Calculations on a substitutionally disordered alloy of YVxCr1−xO3 (x = 0.25) in Pnma with r2SCAN+U yield a volume of 11.0 Å³/atom.
Calculations on CTe2 in P63/mmc with LDA yield a density of electronic states g(E) within roughly 0.2 eV on either side of the Fermi level of 0.533 states/eV per atom.
With r2SCAN, we obtain for Pd2Pt8Ga in C2/m a resistivity–mean free path product along the worst axis of 14.1 ×10⁻¹⁶ Ω m².
With PBEsol, we obtain for NbRu2Zn in Fm-3m a unit-cell edge length a of 6.113 Å, a ρ of 10.48 g/cm³ and an average nearest-neighbor distance of 2.647 Å.
Calculations on Ca3PtO6 in R-3 (at 600 kelvin) with r2SCAN (remark: metallic, and in good metals electrons carry most of the heat; the lattice part leaves out scattering by electrons, so may be too high) yield a lattice thermal conductivity of 3.3 W m⁻¹ K⁻¹, a phonon thermal conductivity of the isotopically pure crystal of 3.3 W m⁻¹ K⁻¹, a lattice contribution to the thermal conductivity with 100 nm grains of 2.5 W m⁻¹ K⁻¹, a lattice thermal diffusivity (D_lat) of 1.2 mm²/s, an isochoric heat capacity per unit volume of 2.81 MJ/(m³ K) and a heat-capacity-weighted anharmonic phonon linewidth as a percentage of frequency of 3.9.
Calculations on Ba2Zn2I in R-3m with r2SCAN+rVV10 yield an energy above the convex hull of 0.0 meV atom⁻¹, an energy of cohesion of 2.69 eV per atom, a ρ of 5.14 g/cm³ and a formation energy with SOC of -0.828 eV per atom.
With r2SCAN, we obtain for Ir5Ni in P4/mmm (+1% equibiaxial strain in (110)) a volume of 13.8 Å³/atom.
Calculations on a small electron polaron in Sc4In2O9 in P-3c1 with r2SCAN yield a self-trapping energy of 0.29 eV, a level position below the CBM of 1.60 eV, a distortion energy E_dist of 1.31 eV and an activation energy for hopping of 0.29 eV.
Calculations on Nb3GaC in Cmcm with r2SCAN yield an electron-phonon coupling parameter λ_ep of 0.51, a percentage of the electron-phonon coupling constant λ from the three lowest branches of 24 %, a superconducting T_c of 1.7 K, a T_c^aniso of 2.1 K, a McMillan superconducting critical temperature of 2.0 K and a superconducting transition temperature from the Allen–Dynes formula of 2.0 K.
Calculations on K3Y3NpSe8 in R-3m with r2SCAN+rVV10 yield a valence-band separation E_v1 − E_v2 within the VBM spin channel of 0.02 eV.
Calculations on WSi2N4/MgPSe3 bilayer with r2SCAN+rVV10 yield an areal binding energy of 15.2 meV Å⁻², a vertical distance between the layers of 3.31 Å and an interfacial dipole of -0.120 eV.
With r2SCAN+U, we obtain for Na2CaCoF6 in P21/c a net magnetization of 0.30 μ_B/atom.
Calculations on TmPaS4 in P2/m with r2SCAN+rVV10 (remark: 4f levels left out) yield a computed energy gap of 1.64 eV.
With HSE06, we obtain for alpha-ThSi2-type LaGe2 in I41/amd a volume of 23.9 Å³/atom.
With HSE06, we obtain for Bi3TeO7 in C2221 a computed band gap with SOC of 0.00 eV.
With r2SCAN, we obtain for YScRu2 in Fm-3m an absorptive part of the interband relative permittivity at 3 eV of 9.7 and an absorptive part of the interband relative permittivity at 5 eV of 10.